| Crystal | Space group | System | Functional | Electronic heat capacity coefficient γ [mJ/(mol K²)] |
|---|---|---|---|---|
| Ni3Sr4Sb | Pmm2 | - | PBEsol+DMFT | 13.376 |
| MgSc2Mn | P4/mmm | - | PBEsol+DMFT | 17.944 |
| RhCoZnSn | F-43m | (110) surface, 8.6 Å film | PBEsol+DMFT | 15.164 |
| Ni6PdSi4 | P3m1 | - | PBEsol+DMFT | 18.13 |
| Rh2LaP2 | P4/nmm | - | PBEsol+DMFT | 6.170 |
| AuPd7 | Fm-3m | - | PBEsol+DMFT | 42.096 |
| Co8Ti | I4/mmm | -2.4% uniaxial strain along [001] | PBEsol+DMFT | 91.35 |
| Ru3HfC | Pm-3m | - | PBEsol+DMFT | 4.255 |
| PtRhWV | Pmmm | - | PBEsol+DMFT | 5.980 |
| VAgSi2 | P4/mmm | - | PBEsol+DMFT | 6.472 |
| In3PtNi | P2/m | - | PBEsol+DMFT | 4.135 |
| PtRh2Cd | Cmmm | on the lattice of PtRh2Zn | PBEsol+DMFT | 10.124 |
| CoTaGe | P-43m | - | PBEsol+DMFT | 1.332 |
| L12 titanium trialuminide (TiAl3) | - | +0.5% biaxial strain in the (001) plane | PBEsol+DMFT | 5.932 |
| Ta3TiSi2 | Fmm2 | - | PBEsol+DMFT | 9.468 |
| 1T-VSe2 | P-3m1 | - | PBEsol+DMFT | 12.288 |